First-principles data

Ni$_{4}$Bi$_{2}$Sb$_{2}$AsP$_{3}$ in P1, triclinic was studied in PBEsol+DMFT, where its linear specific heat coefficient γ equals 10.72 mJ/(mol K²). Within PBEsol+DMFT, WRu$_{3}$Al$_{2}$ in P4/mmm, tetragonal (-2% biaxial strain in the (100) plane) is found to have a linear specific heat coefficient γ of 6.678 mJ/(mol K²). Within PBEsol+DMFT, MoRh$_{6}$Sn in P4/mmm, tetragonal is found to have a linear specific heat coefficient γ of 12.960 mJ/(mol K²). Within PBEsol+DMFT, C11b Ti$_{2}$Pd (-4.5% biaxial strain in the (100) plane) is found to have a linear specific heat coefficient γ of 6.915 mJ/(mol K²).